Formula	Space group	Method	Bulk over shear modulus	Longitudinal sound speed [km/s]	Transverse sound speed [km/s]	Mean sound speed [km/s]	Debye temperature [K]	Minimum lattice thermal conductivity [W/(m K)]
cesium hexafluorotitanate	P-3m1	r²SCAN	2.09	3.14	1.69	1.89	213	0.52